compound  symmetry  system  functional  Seebeck coefficient at 300 K (doping 1e+18 per cm³) [μV/K]  Seebeck coefficient at 300 K (doping 1e+19 per cm³) [μV/K]  Seebeck coefficient at 300 K (doping 1e+20 per cm³) [μV/K]  Seebeck coefficient at 300 K (doping 1e+21 per cm³) [μV/K]
tungsten nickel boride W2NiB2  Immm, No. 71  hole carriers  HSE06+SOC  -6  -4  8  51